Simulation summary

* diiron boride (101) (I4/mcm)/calcium orthogermanate (100) (Pnma): r2SCAN+rVV10 shortest distance across 2.01 Å, interface dipole 2.41 eV
* Au2SrSiTe4 (I222): r2SCAN+rVV10 volume 31 Å³/atom
* Ni3LuH (111) surface (Pm-3m), nonmagnetic calculation: r²SCAN work function 4.1 eV
* LiCs5As2 (P6_3/mmc): r2SCAN+rVV10 energy above hull 10 meV/atom, cohesive energy 1.98 eV/atom, density 4.01 g/cm³
* Rh4SrBaAs4 (Cmmm): r²SCAN net magnetic moment 0.0 μB/atom
* Au2IrMg4 (R-3m): r²SCAN formation energy -0.5 eV/atom
* Cu2HfSe3 (P-1), P substituting for Se (next to 3 Cu and 3 Hf), 1 in 12: MS-B86bl (remark: doubtful: it includes the strain energy of another functional's geometry) substitution energy 0.9 eV
* Heusler AlAu2Sc, partner: Cu(111), face: (1 1 0): r²SCAN work of adhesion to Cu(111) by r2SCAN 2.31 J/m², wetting ratio with Cu(111) by r2SCAN 0.736, energy of the interface with Cu(111) by r2SCAN 0.46 J/m²
* gadolinium sesquichloride (Gd2Cl3) (C2/m): r2SCAN+rVV10 energy above hull 0.0 meV/atom, cohesive energy 4.70 eV/atom, density 5.26 g/cm³; vs experiment: Gd2Cl3 (Cm): density 5.21 g/cm³ (single crystal, X-ray density, X-ray diffraction)
* Li4Sn3Se8 (R-3m): r²SCAN mean electron effective mass 0.47 m_e
* Na2MnGeF6 (R3): r2SCAN+U other spins edge below the valence band top 0.92 eV, other spins edge above the conduction band bottom 0.29 eV
* GaRhMg2 (P6_3/mmc): r²SCAN bulk modulus 89 GPa
* In4AsS3 (I4/mmm): r²SCAN shear modulus 29.2 GPa, Young's modulus 76.8 GPa, Poisson ratio 0.31, density 5.86 g/cm³, hydrostatic bulk modulus 68.8 GPa, universal anisotropy index 0.05
* CaBi3O13P3 (P2_1/m): r²SCAN formation energy -2.2 eV/atom
* Sn2Cu2Pr (P4/nmm): r²SCAN resistivity times mean free path along worst axis 24.7 ×10⁻¹⁶ Ω m²
* tricalcium aluminate (Ca3Al2O6) (I4/mmm): r²SCAN electron Frohlich coupling 2.66, electron polaron binding 189 meV, electron polaron mass 1.1 m_e, hole Frohlich coupling 3.95, hole polaron binding 287 meV, mean longitudinal polar phonon 69 meV